| crystal | symmetry | case | method | remark | result |
|---|---|---|---|---|---|
| Zr3Fe8Al | P3m1 | - | r2SCAN | - | G 75.6 GPa; elastic modulus (E) 192 GPa; Poisson ratio 0.27; ρ_calc 7.20 g/cm^3; bulk modulus under hydrostatic loading 141 GPa; universal anisotropy index (5G_V/GR + KV/KR − 6) 0.12 |
| potassium hydrogen sulfide | P2_1/m, No. 11 | - | PBEsol | - | softest optical mode frequency at q = 0 (negative if unstable) 47.42 cm-1; average high-frequency dielectric constant 2.975; isotropically averaged refractive index n(λ → ∞) 1.725 |
| Cu4AgAl3 | Pmma | - | r2SCAN | - | density of states at the Fermi level 0.22 per eV per atom |
| amorphous B-N-H (31 at.% N and 12 at.% H, balance B, ρ = 2.640 g/cm³) | - | - | r2SCAN+rVV10 | a learned potential made the glass | Born effective charge averaged over B atoms 1.23 e; Born effective charge averaged over H atoms -0.13 e; Born effective charge averaged over N atoms -2.23 e |
| KPuI6 | R-3, No. 148 | - | r2SCAN+rVV10 | - | effective mass of holes in the a–b plane 8.7 m_e; mh* along c 6.2 m_e |
| La6BiAs2S3 | C2/m, No. 12 | - | r2SCAN+rVV10 | - | reflectance (λ = 450 nm) 29 %; reflectance (λ = 550 nm) 28 %; reflectance (λ = 633 nm) 23 %; reflectance (λ = 650 nm) 22 % |
| nickel | - | - | Meep, on r2SCAN | - | extinction ratio of the wire grid at 193 nm 16.9 dB; pass-axis transmittance of the wire grid at 193 nm 30 % |
| CaLa2As2 | P4/mbm, No. 127 | - | r2SCAN+rVV10 | - | volume 27.6 Å^3/atom |
| ZnIn8Sn2 | C2/m, No. 12 | - | r2SCAN | - | mean Zn Bader volume 19.6 Å³; mean In Bader volume 25.8 Å³; mean Sn Bader volume 28.6 Å³ |
| TiVNb2O8 | Immm, No. 71 | - | SevenNet-0 (machine-learned potential) | doubtful: the cell and its end members may not have kept one structure | ΔE_mix vs. Cmm2 VNbO4 and Cmm2 TiNbO4 -20.28 meV atom⁻¹ |
| SrSn2Sb2 | C2/m, No. 12 | - | r2SCAN+rVV10 | - | calculated band-gap energy 0.00 eV |
| ZnTe (110) with an YNiSb (110) overlayer | - | - | r2SCAN+rVV10 with HSE06 band edges | - | valence band discontinuity ΔEv (positive if higher in YNiSb) 1.32 eV; conduction band discontinuity ΔEc (positive if higher in YNiSb) -0.312 eV |
| Hf5P6 | C2/m, No. 12 | - | r2SCAN | - | Hf 5d partial density of states at the Fermi level per eV per Hf atom 0.44; P 3p partial density of states at the Fermi level per eV per P atom 0.12 |
| Sr2Pt4Al3Ge | P-4m2, No. 115 | - | r2SCAN | - | N(EF) with SOC 0.48 per eV per atom |
| Dy6FeSb2 | P-62m | - | r2SCAN+rVV10 | - | size of the spin moment μS per dysprosium atom with spin-orbit interaction, neglecting 4f moments 0.17 Bohr magnetons; size of the spin moment μS per iron atom with spin-orbit interaction, neglecting 4f moments 2.60 Bohr magnetons; total spin magnetization (SOC included, 4f moments excluded) 0.12 μB per formula unit |
| Cu5Al4 | I4/mmm, No. 139 | -3% uniaxial strain along [100] | r2SCAN | - | lattice parameter c 3.785 Å; ρ_calc 6.163 g/cm^3; average nearest-neighbor distance ⟨dNN⟩ 2.502 Å; minimum distance from Cu to its nearest neighbors 2.451 Å; distance from Cu to its farthest first-shell neighbor 2.654 Å; mean lateral strain ε_lat 1.020 % |